compound & space group & system & method & remark & result \\
\hline
monoclinic zirconia & - & Ga_Zr–Sc_Zr complex & HSE & - & association energy (energy cost of separating the pair) for (Ga_Zr–Sc_Zr) (q = -2) formed from Ga_Zr (q = -1) + Sc_Zr (q = -1) -0.09 eV \\
quartz (silica) & #154 & As_Si–V_Si complex & HSE & - & association energy (energy cost of separating the pair) for neutral pair from neutral constituents 2.86 eV \\
w-aluminum nitride & - & Si_Al–Si_Al complex & HSE & - & association energy (energy cost of separating the pair) for (Si_Al–Si_Al) (q = +2) formed from Si_Al (q = +1) + Si_Al (q = +1) -0.63 eV; association energy (energy cost of separating the pair) for (Si_Al–Si_Al) (q = 0) formed from Si_Al (q = -1) + Si_Al (q = +1) 0.81 eV \\
wurtzite GaN & P63mc & vacancy of N next to interstitial H & HSE & - & association energy (energy cost of separating the pair) for E_F at the CBM 1.78 eV; association energy (energy cost of separating the pair) for neutral pair from neutral constituents 2.51 eV \\
zircon (ZrSiO4) & - & F_O–P_Si complex & HSE & - & association energy (energy cost of separating the pair) for (F_O–P_Si) (q = +2) formed from F_O (q = +1) + P_Si (q = +1) -1.16 eV \\
silicon-I & - & Al_Si–C_i complex & r²SCAN & Al_Si–C_i can rearrange into a lower defect & association energy (energy cost of separating the pair) for (Al_Si–C_i) (q = 0) formed from Al_Si (q = -1) + C_i (q = +1) 0.98 eV; association energy (energy cost of separating the pair) for (Al_Si–C_i) (q = -1) formed from Al_Si (q = -1) + C_i (q = 0) 0.53 eV \\
cubic gallium phosphide & - & S_P–V_P complex & HSE & S_P–v_P can rearrange into a lower defect; v_P can rearrange into a lower defect & association energy (energy cost of separating the pair) for (S_P–V_P) (q = +2) formed from S_P (q = +1) + V_P (q = +1) -0.13 eV \\
IGZO & #10 & Sn_Ga–Sn_In complex, ordered alloy & PBE0 & - & association energy (energy cost of separating the pair) for (Sn_Ga–Sn_In) (q = +2) formed from Sn_Ga (q = +1) + Sn_In (q = +1) -0.34 eV \\
β-gallium oxide & #12 & Ge_Ga–Mg_Ga complex & HSE & - & association energy (energy cost of separating the pair) for (Ge_Ga–Mg_Ga) (q = +1) formed from Ge_Ga (q = +1) + Mg_Ga (q = 0) 0.17 eV; association energy (energy cost of separating the pair) for (Ge_Ga–Mg_Ga) (q = 0) formed from Ge_Ga (q = +1) + Mg_Ga (q = -1) 0.48 eV \\
HZO & #7 & F_O–V_Zr complex, ordered alloy & HSE & F_O–v_Zr can rearrange into a lower defect; v_Zr can rearrange into a lower defect & association energy (energy cost of separating the pair) for E_F at midgap 1.58 eV; association energy (energy cost of separating the pair) for E_F at the CBM 1.00 eV \\
cubic zinc telluride & - & Al_Zn–V_Te complex & HSE & Al_Zn–v_Te can rearrange into a lower defect; v_Te can rearrange into a lower defect & association energy (energy cost of separating the pair) for E_F at the VBM -1.18 eV; association energy (energy cost of separating the pair) for E_F at midgap 0.14 eV \\
alpha-alumina & - & F_O–N_O complex & r²SCAN & F_O–N_O(+4) may not be converged; the host may rearrange around F_O–N_O(+4) & association energy (energy cost of separating the pair) for (F_O–N_O) (q = +4) formed from F_O (q = +1) + N_O (q = +3) -1.01 eV \\
h-boron nitride & - & C_N–H_i complex & HSE & C_N–H_i(-2) is lower with its parts further apart & association energy (energy cost of separating the pair) for (C_N–H_i) (q = -2) formed from C_N (q = -1) + H_i (q = -1) -0.74 eV \\
zinc-blende GeSi & #216 & V_Ge–F_i complex, ordered alloy & HSE & v_Ge–F_i can rearrange into a lower defect; v_Ge(-3) can rearrange into a lower defect; F_i can rearrange into a lower defect & association energy (energy cost of separating the pair) for E_F at the CBM 2.02 eV \\
C-type scandium oxide & - & V_O–H_i complex & HSE & - & association energy (energy cost of separating the pair) for (V_O–H_i) (q = +3) formed from V_O (q = +2) + H_i (q = +1) -0.35 eV; association energy (energy cost of separating the pair) for (V_O–H_i) (q = -1) formed from V_O (q = 0) + H_i (q = -1) 0.25 eV \\
c-boron arsenide & - & V_As–H_i complex & HSE & v_As–H_i can rearrange into a lower defect; v_As(+1) can rearrange into a lower defect & association energy (energy cost of separating the pair) for (V_As–H_i) (q = +1) formed from V_As (q = +1) + H_i (q = 0) 3.43 eV \\